DFT results

Q: What does DFT-r2SCAN give for orthorhombic CaLaAg₄ in Imm2, no. 44?
A: The elastic constant (C44) is 16.8 GPa, the elastic constant (C55) is 21.2 GPa and the elastic constant (C66) is 12.1 GPa.

Task: estimate the DFT-r2SCAN result for MgTiPtZn in F-43m.
Answer: elastic constant (C11) 166 GPa, elastic constant (C12) 128 GPa and elastic constant (C44) 112 GPa

Task: estimate the DFT-r2SCAN result for orthorhombic MgPdZn₂ in Pmmn, no. 59.
Answer: elastic constant (C44) 7.4 GPa, elastic constant (C55) 43.0 GPa and elastic constant (C66) 28.8 GPa

Q: What does DFT-r2SCAN give for hexagonal HoRh₃B₂ in P6/mmm, no. 191?
A: The elastic constant (C11) is 406 GPa, the elastic constant (C12) is 118 GPa, the elastic constant (C13) is 172 GPa, the elastic constant (C33) is 325 GPa and the elastic constant (C44) is 109 GPa.

Q: What does DFT-r2SCAN give for tetragonal HoRu₂Ge₂ in I4/mmm, no. 139?
A: The elastic constant (C11) is 239 GPa, the elastic constant (C12) is 118 GPa, the elastic constant (C13) is 104 GPa, the elastic constant (C33) is 228 GPa, the elastic constant (C44) is 56.1 GPa and the elastic constant (C66) is 93.5 GPa.

Task: estimate the DFT-r2SCAN result for BaSc2S4 in Pnma.
Answer: elastic constant (C44) 47.5 GPa, elastic constant (C55) 37.8 GPa and elastic constant (C66) 41.8 GPa

Q: What does DFT-r2SCAN give for trigonal Hf₂CuAuGa₂ in P3m1, no. 156?
A: The elastic constant (C11) is 255 GPa, the elastic constant (C12) is 116 GPa, the elastic constant (C13) is 86.2 GPa, the elastic constant (C33) is 201 GPa, the elastic constant (C44) is 91.2 GPa and the elastic constant (C14) is 11.7 GPa.

Task: estimate the DFT-r2SCAN result for tetragonal BaAuZn₃ in I4mm, no. 107.
Answer: elastic constant (C11) 82.4 GPa, elastic constant (C12) 34.5 GPa, elastic constant (C13) 52.4 GPa, elastic constant (C33) 62.4 GPa, elastic constant (C44) 21.5 GPa and elastic constant (C66) 3.5 GPa

Task: estimate the DFT-r2SCAN result for trigonal Y₃RhCu₂ in P3̄m1, no. 164.
Answer: elastic constant (C11) 136 GPa, elastic constant (C12) 65.9 GPa, elastic constant (C13) 62.0 GPa, elastic constant (C33) 134 GPa, elastic constant (C44) 37.3 GPa and elastic constant (C14) -1.5 GPa

Task: estimate the DFT-r2SCAN result for monoclinic CaMg₂Ga₄ in C2/c, no. 15.
Answer: elastic constant (C44) 26.3 GPa, elastic constant (C55) 35.4 GPa, elastic constant (C66) 25.3 GPa, elastic constant (C15) 4.3 GPa, elastic constant (C25) 2.1 GPa and elastic constant (C35) -1.9 GPa

Task: estimate the r²SCAN+rVV10 result for C28H22CuN8O6 in P-1.
Answer: elastic constant (C45) 2.1 GPa, elastic constant (C46) -4.4 GPa and elastic constant (C56) -5.7 GPa

Q: What does r²SCAN+rVV10 give for triclinic C₈H₃₄Co₄N₄O₁₈P₆ in P1̄, no. 2?
A: The elastic constant (C11) is 29.7 GPa, the elastic constant (C12) is 17.1 GPa, the elastic constant (C13) is 13.6 GPa, the elastic constant (C22) is 36.6 GPa, the elastic constant (C23) is 15.3 GPa and the elastic constant (C33) is 27.1 GPa.

Task: estimate the DFT-r2SCAN result for rhombohedral Cr₂S₃.
Answer: elastic constant (C11) 150 GPa, elastic constant (C12) 37.8 GPa, elastic constant (C13) 41.6 GPa, elastic constant (C33) 121 GPa, elastic constant (C44) 63.0 GPa and elastic constant (C14) -2.3 GPa

Q: What does r²SCAN+rVV10 give for triclinic NbP₂Se₆ in P1, no. 1?
A: The elastic constant (C11) is 63.1 GPa, the elastic constant (C12) is 20.5 GPa, the elastic constant (C13) is 2.8 GPa, the elastic constant (C22) is 62.6 GPa, the elastic constant (C23) is 3.5 GPa and the elastic constant (C33) is 26.4 GPa.

Task: estimate the r²SCAN+rVV10 result for monoclinic AgVP₂S₆ in P2/c, no. 13.
Answer: elastic constant (C46) -3.7 GPa

Task: estimate the DFT-r2SCAN result for monoclinic La₈Cu₂In in C2/m, no. 12.
Answer: elastic constant (C11) 56.0 GPa, elastic constant (C12) 25.6 GPa, elastic constant (C13) 34.4 GPa, elastic constant (C22) 50.8 GPa, elastic constant (C23) 23.6 GPa and elastic constant (C33) 57.0 GPa

Q: What does r²SCAN+rVV10 give for triclinic CuC₃N₃H₄Br in P1̄, no. 2?
A: The elastic constant (C44) is 11.5 GPa, the elastic constant (C55) is 27.9 GPa, the elastic constant (C66) is 9.0 GPa, the elastic constant (C14) is 4.1 GPa, the elastic constant (C15) is 29.4 GPa and the elastic constant (C16) is 2.8 GPa.

Task: estimate the r²SCAN+rVV10 result for As2Te5 in C2/m.
Answer: elastic constant (C11) 43.7 GPa, elastic constant (C12) 19.7 GPa, elastic constant (C13) 14.3 GPa, elastic constant (C22) 90.5 GPa, elastic constant (C23) 24.0 GPa and elastic constant (C33) 21.4 GPa

Task: estimate the r²SCAN+rVV10 result for orthorhombic ScTe₃ in Cmcm, no. 63.
Answer: elastic constant (C11) 102 GPa, elastic constant (C12) 11.9 GPa, elastic constant (C13) 79.9 GPa, elastic constant (C22) 61.1 GPa, elastic constant (C23) 10.5 GPa and elastic constant (C33) 107 GPa

Task: estimate the DFT-r2SCAN result for Na(C2H5O2N)(NO3) in Cc.
Answer: elastic constant (C44) 9.2 GPa, elastic constant (C55) 7.0 GPa, elastic constant (C66) 8.3 GPa, elastic constant (C15) 2.1 GPa, elastic constant (C25) -2.7 GPa and elastic constant (C35) -0.9 GPa

Q: What does r²SCAN+U give for monoclinic AgNiF₅ in C2/c, no. 15?
A: The elastic constant (C11) is 126 GPa, the elastic constant (C12) is -8.5 GPa, the elastic constant (C13) is 33.2 GPa, the elastic constant (C22) is 126 GPa, the elastic constant (C23) is -8.1 GPa and the elastic constant (C33) is 107 GPa.

Task: estimate the DFT-r2SCAN result for orthorhombic Y₃AsO₇ in Cmcm, no. 63.
Answer: elastic constant (C44) 120 GPa, elastic constant (C55) 111 GPa and elastic constant (C66) 84.5 GPa

Task: estimate the r²SCAN+rVV10 result for Sr3Sb2 in P-3m1.
Answer: elastic constant (C11) 59.1 GPa, elastic constant (C12) 26.6 GPa, elastic constant (C13) 24.8 GPa, elastic constant (C33) 33.1 GPa, elastic constant (C44) 22.9 GPa and elastic constant (C14) -5.0 GPa

Q: What does DFT-r2SCAN give for monoclinic CuMg₂V₂O₈ in P2₁/c, no. 14?
A: The elastic constant (C44) is 66.6 GPa, the elastic constant (C55) is 51.8 GPa, the elastic constant (C66) is 57.2 GPa, the elastic constant (C15) is 8.5 GPa, the elastic constant (C25) is 11.1 GPa and the elastic constant (C35) is 20.1 GPa.